Calculated properties

When Cs$_{2}$PaBr$_{2}$Cl$_{4}$ [C2/m, no. 12] is calculated with r2SCAN+rVV10, the shear modulus G is 8.2 GPa, the E is 21.1 GPa, the lateral contraction ratio ν is 0.29, the crystal density is 4.36 g/cc, the hydrostatic bulk modulus is 17.0 GPa and the universal elastic anisotropy (A$_{U}$) is 0.29.

When Au2Br3Cl [P-1] is calculated with r2SCAN+rVV10, the Bader partial charge averaged over Au sites is 0.42 e, the Bader partial charge averaged over Br sites is -0.16 e and the Bader partial charge averaged over Cl sites is -0.38 e.

When a film with its surfaces parallel to the (100) planes of ScHf$_{2}$Zn$_{9}$ (approximately 8 Å thick, indexed in the ordered unit cell, with Ga on the outermost Zn sites) is calculated with HSE06, the N(E) within ~0.2 eV of E$_{F}$ is 0.576 states/eV per atom.

We ran MACE-MPA-0 (machine-learned potential) on InB4NAs4 [R3m] (+2.4% biaxial strain in the (10-10) plane, other dimensions held) and found that its lowest Γ-point phonon frequency excluding acoustic modes (imaginary reported as negative) is 46.91 cm^-1.

We ran r2SCAN+U+rVV10 on BaCrSn$_{2}$Cl$_{8}$ [P$\bar{1}$, no. 2] and found that its splitting between the top valence band and the next same-spin band is 0.58 eV.

We ran rev-vdW-DF2 on Se substituting for Ge in Zr3GeO8 [I-42m] (1 in 4) (remark: doubtful: it includes the strain energy of another functional's geometry) and found that its ΔE$_{sub}$ is 4.64 eV.

When Ga$_{4}$NP$_{2}$Sb [P3m1, no. 156] is calculated with HISS, the atomic volume is 19.5 Å³ per atom.

We ran HSE06 on Ba3V2O7 [I4/mmm] and found that its calculated band gap is 1.21 eV.

When electron carriers in ZrCoP [Pnma, no. 62] is calculated with HSE06 + spin-orbit coupling, the Seebeck coefficient α for a doping density of 1e+18/cm³ at 300 K is -19 μV/K, the Seebeck coefficient α for a doping density of 1e+19/cm³ at 300 K is -20 μV/K, the Seebeck coefficient α for a doping density of 1e+20/cm³ at 300 K is -26 μV/K and the Seebeck coefficient α for a doping density of 1e+21/cm³ at 300 K is -26 μV/K.

When Pbam Bi$_{2}$Al$_{4}$O$_{9}$(010)/F$\bar{4}$3m gallium phosphide (110) is calculated with r2SCAN+rVV10 with HSE06 band edges, the valence-band offset (Bi$_{2}$Al$_{4}$O$_{9}$ minus GaP) is -1.98 eV and the conduction-band offset (Bi$_{2}$Al$_{4}$O$_{9}$ minus GaP) is -0.33 eV.

We ran r2SCAN on CaCe$_{2}$Se$_{2}$F$_{4}$ [I4/mmm, no. 139] and found that its atomic volume is 17.9 Å³ per atom.

We ran HSE06 on Sc$_{3}$As$_{2}$ [R$\bar{3}$m, no. 166] and found that its C33 is 133.8 GPa, its C44 is 22.21 GPa, its Hill-averaged Poisson ratio is 0.322, its longitudinal sound speed in the polycrystalline material is 5.135 km s⁻¹, its speed of sound (shear waves, polycrystal) is 2.632 km s⁻¹ and its Debye temperature from elastic constants is 309.7 K.

When La$_{2}$CrO$_{5}$ [Pnma, no. 62] is calculated with r2SCAN+U, the ratio of bulk modulus to shear modulus is 2.17, the longitudinal sound velocity is 5.75 km s⁻¹, the sound velocity v$_{T}$ (shear mode) is 3.08 km s⁻¹, the Debye velocity is 3.44 km s⁻¹, the characteristic Debye temperature Θ is 414 K and the minimum lattice thermal conductivity is 1.1 W m⁻¹ K⁻¹.

We ran r2SCAN+rVV10 with HSE06 band edges on Fm$\bar{3}$m potassium hexafluorosilicate (111)/P6$_{3}$/mmc molybdenum disulfide (0001) and found that its valence-band offset (K$_{2}$SiF$_{6}$ minus MoS$_{2}$) is -3.97 eV and its conduction-band offset (K$_{2}$SiF$_{6}$ minus MoS$_{2}$) is 4.78 eV.

When a substitutionally disordered alloy of (In$_{0.25}$Ga$_{0.75}$)$_{2}$O$_{3}$ [R$\bar{3}$c, no. 167] is calculated with r2SCAN, the heat of mixing is 35.1 meV atom⁻¹, the symmetric Margules parameter W is 0.468 eV per shared site, the crystal density is 6.70 g/cc and the excess volume over the linear Vegard interpolation between end members is 0.4 %.

When GeSi$_{2}$ [I4$_{1}$/amd, no. 141] is calculated with PBEsol, the lowest Γ-point phonon frequency excluding acoustic modes (imaginary reported as negative) is 94.81 cm^-1, the orientation-averaged phonon thermal conductivity at 300 K is 57.51 W m⁻¹ K⁻¹, the lattice thermal conductivity perpendicular to the c axis at 300 K is 64.19 W m⁻¹ K⁻¹ and the average lattice thermal conductivity of the isotopically pure crystal at 300 K is 65.64 W m⁻¹ K⁻¹.

We ran PBEsol on YScOSe2 [P4/nmm] and found that its lowest Γ-point phonon frequency excluding acoustic modes (imaginary reported as negative) is 21.33 cm^-1.

We ran r2SCAN + spin-orbit coupling on electron carriers in Mg$_{2}$SnS$_{4}$ [Pnma, no. 62] and found that its maximum PF/τ at 300 K is 13 ×10¹⁰ W/(m K² s), its maximum PF/τ at 600 K is 23 ×10¹⁰ W/(m K² s) and its maximum PF/τ at 900 K is 28 ×10¹⁰ W/(m K² s).

When NaTlThCl6 [P-31c] is calculated with r2SCAN+rVV10, the energy above the ground-state hull is 58 meV atom⁻¹, the cohesive energy is 4.12 eV/atom, the crystal density is 3.87 g/cc and the ΔE$_{f}$ with SOC is -2.130 eV/atom.

When Y$_{7}$CoS$_{5}$ [Cmcm, no. 63] is calculated with r2SCAN, the principal component of the electric field gradient at the cobalt site is -4.09 ×10²¹ V/m², the EFG asymmetry parameter η at the Co site is 0.18, the magnitude of e²qQ/h at the Co site is 41.5 MHz and the highest Co NQR frequency is 8.87 MHz.

When BaAgScTe3 [P21/m] is calculated with r2SCAN+rVV10, the atomic volume is 31.0 Å³ per atom.

When a defect pair of an interstitial Cu atom and a C-on-O substitution (Cu$_{\mathrm{i}}$–C$_{\mathrm{O}}$) in α-Al$_{2}$O$_{3}$ is calculated with HSE06 (remark: the host may rearrange around C_O–Cu_i(-3); the host may rearrange around Cu_i(-1); a level of C_O–Cu_i may be missing), the association energy (C$_{\mathrm{O}}$[2−] + Cu$_{\mathrm{i}}$[1−] ⇌ (C$_{\mathrm{O}}$–Cu$_{\mathrm{i}}$)[3−], energy released on pairing) is 0.89 eV.

When KTmCl$_{4}$ [C2/c, no. 15] is calculated with r2SCAN+rVV10, the principal component of the electric field gradient at the potassium site is 0.85 ×10²¹ V/m².

When Hf2Zr2C3Cl2 [P-3m1] is calculated with r2SCAN+D4, the bulk modulus K is 75 GPa.

When BaAl$_{2}$Te$_{4}$(210) surface [P4/nbm, no. 125] (BaTe (out of BaAl$_{2}$Te$_{2}$) termination above Te, Al$_{2}$Te (out of BaAl$_{2}$Te$_{2}$) and Te, from the bulk band edges) is calculated with HSE06, the conduction band minimum below the vacuum level is 2.46 eV.

We ran HSE06 on the Ba 3d5/2 core level of Ba2MgSi2O7 [P-421m] and found that its E$_{B}$ measured from E$_{VBM}$ is 772.90 eV.

We ran r2SCAN on Ti$_{5}$CuGa$_{4}$ [P4/mmm, no. 123] and found that its bulk modulus K is 128 GPa.

We ran LDA on Ti2TaC3 [P-3m1] and found that its enthalpy of formation is -0.88 eV/atom.

We ran r2SCAN+rVV10 on Sr$_{2}$PdAs$_{2}$ [C2/m, no. 12] and found that its elastic stiffness C11 is 96.5 GPa, its elastic stiffness C12 is 35.7 GPa, its elastic stiffness C13 is 42.4 GPa, its elastic stiffness C22 is 108 GPa, its elastic stiffness C23 is 41.1 GPa and its elastic stiffness C33 is 90.0 GPa.

We ran r2SCAN+rVV10 on Ba$_{4}$BiTe$_{2}$Br [I4/mmm, no. 139] and found that its shear modulus G is 16.8 GPa, its E is 42.3 GPa, its lateral contraction ratio ν is 0.26, its crystal density is 5.31 g/cc, its hydrostatic bulk modulus is 28.9 GPa and its universal elastic anisotropy (A$_{U}$) is 1.7.

We ran r2SCAN on SrYAg [I4mm, no. 107] and found that its elastic stiffness C11 is 64.3 GPa, its elastic stiffness C12 is 19.0 GPa, its elastic stiffness C13 is 22.7 GPa, its elastic stiffness C33 is 58.8 GPa, its elastic stiffness C44 is 17.9 GPa and its elastic stiffness C66 is 19.7 GPa.

When BaPdPtAl$_{2}$ [P4/nmm, no. 129] is calculated with r2SCAN, the EFG asymmetry parameter η at the Ba site is 0.00, the principal component of the electric field gradient at the palladium site is 11.5 ×10²¹ V/m² and the EFG asymmetry parameter η at the Pd site is 0.00.